Simulation summary

When YPd7As2 (yttrium palladium arsenide) in I4/mmm is calculated with DFT (r2SCAN), the ε_2 at 0.5 eV excluding the intraband (Drude) term is 37, the ε_2 at 0.75 eV excluding the intraband (Drude) term is 21, the ε_2 at 1 eV excluding the intraband (Drude) term is 16, the ε_2 at 1.25 eV excluding the intraband (Drude) term is 16, the ε_2 at 1.5 eV excluding the intraband (Drude) term is 20 and the ε_2 at 2 eV excluding the intraband (Drude) term is 24.

When Ca2Au7Ge2 (calcium gold germanide) in C2/m is calculated with DFT (r2SCAN), the ε_2 at 0.5 eV excluding the intraband (Drude) term is 79, the ε_2 at 0.75 eV excluding the intraband (Drude) term is 56, the ε_2 at 1 eV excluding the intraband (Drude) term is 47, the ε_2 at 1.25 eV excluding the intraband (Drude) term is 32, the ε_2 at 1.5 eV excluding the intraband (Drude) term is 24 and the ε_2 at 2 eV excluding the intraband (Drude) term is 15.

We ran DFT (r2SCAN) on ScGe (scandium germanide) in Immm and found that its ε_2 at 3 eV excluding the intraband (Drude) term is 13 and its ε_2 at 5 eV excluding the intraband (Drude) term is 11.

We ran DFT (r2SCAN) on the Hf-Ni-Rh compound HfNi4Rh in F-43m and found that its ε_2 at 0.5 eV excluding the intraband (Drude) term is 94, its ε_2 at 0.75 eV excluding the intraband (Drude) term is 92, its ε_2 at 1 eV excluding the intraband (Drude) term is 62, its ε_2 at 1.25 eV excluding the intraband (Drude) term is 45, its ε_2 at 1.5 eV excluding the intraband (Drude) term is 35 and its ε_2 at 2 eV excluding the intraband (Drude) term is 23.

When CaHfRh4Si4 (calcium hafnium rhodium silicide) in P4/mmm is calculated with DFT (r2SCAN), the ε_2 at 0.5 eV excluding the intraband (Drude) term is 68, the ε_2 at 0.75 eV excluding the intraband (Drude) term is 62, the ε_2 at 1 eV excluding the intraband (Drude) term is 32, the ε_2 at 1.25 eV excluding the intraband (Drude) term is 28, the ε_2 at 1.5 eV excluding the intraband (Drude) term is 22 and the ε_2 at 2 eV excluding the intraband (Drude) term is 17.

When the Y-Rh-Zn compound Y6Rh5Zn in Immm is calculated with DFT (r2SCAN), the ε_2 at 3 eV excluding the intraband (Drude) term is 9.2 and the ε_2 at 5 eV excluding the intraband (Drude) term is 8.7.

When Ru2ZnSi (ruthenium zinc silicide) in Cmcm is calculated with DFT (r2SCAN), the ε_2 at 0.5 eV excluding the intraband (Drude) term is 107, the ε_2 at 0.75 eV excluding the intraband (Drude) term is 45, the ε_2 at 1 eV excluding the intraband (Drude) term is 18, the ε_2 at 1.25 eV excluding the intraband (Drude) term is 8.5, the ε_2 at 1.5 eV excluding the intraband (Drude) term is 5.3 and the ε_2 at 2 eV excluding the intraband (Drude) term is 6.8.

We ran DFT (r2SCAN) on Hf4ZrC4 (hafnium zirconium carbide) in I4/m and found that its ε_2 at 0.5 eV excluding the intraband (Drude) term is 34, its ε_2 at 0.75 eV excluding the intraband (Drude) term is 20, its ε_2 at 1 eV excluding the intraband (Drude) term is 13, its ε_2 at 1.25 eV excluding the intraband (Drude) term is 16, its ε_2 at 1.5 eV excluding the intraband (Drude) term is 17 and its ε_2 at 2 eV excluding the intraband (Drude) term is 20.

When the Ba-Pd-Sn compound Ba3Pd3Sn in Cmcm is calculated with DFT (r2SCAN), the ε_2 at 0.5 eV excluding the intraband (Drude) term is 68, the ε_2 at 0.75 eV excluding the intraband (Drude) term is 36, the ε_2 at 1 eV excluding the intraband (Drude) term is 24, the ε_2 at 1.25 eV excluding the intraband (Drude) term is 19, the ε_2 at 1.5 eV excluding the intraband (Drude) term is 17 and the ε_2 at 2 eV excluding the intraband (Drude) term is 11.

We ran DFT (r2SCAN) on the Y-Zr-Ir compound Y5ZrIr6 in Cmmm and found that its ε_2 at 3 eV excluding the intraband (Drude) term is 8.7 and its ε_2 at 5 eV excluding the intraband (Drude) term is 11.

When Ca2LaYSe4 (calcium lanthanum yttrium selenide) in P2/m is calculated with r²SCAN+rVV10, the ε_2 at 3 eV excluding the intraband (Drude) term is 0.86 and the ε_2 at 5 eV excluding the intraband (Drude) term is 6.1.

When the Ca-Cu-Al compound CaCu4Al6 in P-6m2 is calculated with DFT (r2SCAN), the ε_2 at 3 eV excluding the intraband (Drude) term is 18 and the ε_2 at 5 eV excluding the intraband (Drude) term is 4.8.

When the La-Ir-Au-Ga compound La2IrAuGa in P2_1/m is calculated with DFT (r2SCAN), the ε_2 at 0.5 eV excluding the intraband (Drude) term is 75, the ε_2 at 0.75 eV excluding the intraband (Drude) term is 58, the ε_2 at 1 eV excluding the intraband (Drude) term is 35, the ε_2 at 1.25 eV excluding the intraband (Drude) term is 24, the ε_2 at 1.5 eV excluding the intraband (Drude) term is 20 and the ε_2 at 2 eV excluding the intraband (Drude) term is 18.

When CaNi4Ge6 (calcium nickel germanide) in I-42m is calculated with DFT (r2SCAN), the ε_2 at 0.5 eV excluding the intraband (Drude) term is 103, the ε_2 at 0.75 eV excluding the intraband (Drude) term is 48, the ε_2 at 1 eV excluding the intraband (Drude) term is 30, the ε_2 at 1.25 eV excluding the intraband (Drude) term is 21, the ε_2 at 1.5 eV excluding the intraband (Drude) term is 18 and the ε_2 at 2 eV excluding the intraband (Drude) term is 24.

We ran DFT (r2SCAN) on Nb5WMo4 in P4/mmm and found that its ε_2 at 0.5 eV excluding the intraband (Drude) term is 51, its ε_2 at 0.75 eV excluding the intraband (Drude) term is 32, its ε_2 at 1 eV excluding the intraband (Drude) term is 27, its ε_2 at 1.25 eV excluding the intraband (Drude) term is 28, its ε_2 at 1.5 eV excluding the intraband (Drude) term is 29 and its ε_2 at 2 eV excluding the intraband (Drude) term is 19.

We ran DFT (r2SCAN) on Y2In3Si (yttrium indium silicide) in Pmm2 and found that its ε_2 at 3 eV excluding the intraband (Drude) term is 15 and its ε_2 at 5 eV excluding the intraband (Drude) term is 6.7.

When the Mg-Zn-Ga compound Mg3ZnGa4 in C2/m is calculated with DFT (r2SCAN), the ε_2 at 3 eV excluding the intraband (Drude) term is 11 and the ε_2 at 5 eV excluding the intraband (Drude) term is 2.4.

We ran DFT (r2SCAN) on PtCuAgIn in F-43m and found that its ε_2 at 0.5 eV excluding the intraband (Drude) term is 58, its ε_2 at 0.75 eV excluding the intraband (Drude) term is 27, its ε_2 at 1 eV excluding the intraband (Drude) term is 9.2, its ε_2 at 1.25 eV excluding the intraband (Drude) term is 5.1, its ε_2 at 1.5 eV excluding the intraband (Drude) term is 2.9 and its ε_2 at 2 eV excluding the intraband (Drude) term is 5.1.

When the La-Cu-Ag compound La3CuAg2 in P4/mmm is calculated with DFT (r2SCAN), the ε_2 at 0.5 eV excluding the intraband (Drude) term is 43, the ε_2 at 0.75 eV excluding the intraband (Drude) term is 29, the ε_2 at 1 eV excluding the intraband (Drude) term is 21, the ε_2 at 1.25 eV excluding the intraband (Drude) term is 18, the ε_2 at 1.5 eV excluding the intraband (Drude) term is 16 and the ε_2 at 2 eV excluding the intraband (Drude) term is 12.

When the In-Bi compound In7Bi in Fm-3m is calculated with DFT (r2SCAN), the ε_2 at 0.5 eV excluding the intraband (Drude) term is 205, the ε_2 at 0.75 eV excluding the intraband (Drude) term is 126, the ε_2 at 1 eV excluding the intraband (Drude) term is 74, the ε_2 at 1.25 eV excluding the intraband (Drude) term is 47, the ε_2 at 1.5 eV excluding the intraband (Drude) term is 35 and the ε_2 at 2 eV excluding the intraband (Drude) term is 22.

When the Sc-Ru-Sn compound Sc3Ru2Sn in P4/mmm is calculated with DFT (r2SCAN), the ε_2 at 3 eV excluding the intraband (Drude) term is 15 and the ε_2 at 5 eV excluding the intraband (Drude) term is 10.

We ran DFT (r2SCAN) on the Ca-Y-Au-In compound CaYAu2In4 in Amm2 and found that its ε_2 at 3 eV excluding the intraband (Drude) term is 14 and its ε_2 at 5 eV excluding the intraband (Drude) term is 4.5.

When the Sc-Ru-Pt compound Sc6Ru5Pt in Cmmm is calculated with DFT (r2SCAN), the ε_2 at 0.5 eV excluding the intraband (Drude) term is 46, the ε_2 at 0.75 eV excluding the intraband (Drude) term is 18, the ε_2 at 1 eV excluding the intraband (Drude) term is 11, the ε_2 at 1.25 eV excluding the intraband (Drude) term is 8.5, the ε_2 at 1.5 eV excluding the intraband (Drude) term is 9.5 and the ε_2 at 2 eV excluding the intraband (Drude) term is 11.

When the Ca-Cu-In compound CaCu2In in Pnma is calculated with DFT (r2SCAN), the ε_2 at 0.5 eV excluding the intraband (Drude) term is 45, the ε_2 at 0.75 eV excluding the intraband (Drude) term is 48, the ε_2 at 1 eV excluding the intraband (Drude) term is 55, the ε_2 at 1.25 eV excluding the intraband (Drude) term is 45, the ε_2 at 1.5 eV excluding the intraband (Drude) term is 31 and the ε_2 at 2 eV excluding the intraband (Drude) term is 17.